Calculated properties

[r2SCAN+rVV10] As-Se-Ge glass (40 at.% Se and 20 at.% Ge, balance As) (remark: a learned potential made the glass; this method failed its lab check; its conductivities tend to be low): Allen–Feldman thermal conductivity κAF at T = 100 K = 0.147 W/(m·K), Allen–Feldman thermal conductivity κAF at T = 150 K = 0.157 W/(m·K), Allen–Feldman thermal conductivity κAF at T = 200 K = 0.161 W/(m·K), Allen–Feldman thermal conductivity κAF at T = 250 K = 0.163 W/(m·K), Allen–Feldman thermal conductivity κAF at T = 400 K = 0.166 W/(m·K), Allen–Feldman thermal conductivity κAF at T = 500 K = 0.167 W/(m·K)
[r2SCAN+rVV10] Cs3GaS3 (space group C2/m, #12): density of states effective mass for electrons = 0.37 m₀, effective conduction band density of states (300 K) = 5.6e+18 per cm³, energy separation to the next conduction band = 0.49 eV, mh = 7.5 m₀, valence band DOS mass = 5.9 m₀, valence-band effective DOS at 300 K = 3.6e+20 per cm³
[SOGGA] Sr4ZnIn (space group P4/mmm, #123): calculated Eg = 0.00 eV
[r2SCAN] Ba2La4CuPtO10 (space group Cmmm, #65): shear modulus = 53.1 GPa, elastic modulus (E) = 139 GPa, ν = 0.31, D_calc = 7.43 g/cm³, bulk modulus under hydrostatic loading = 124 GPa, A^U = 0.35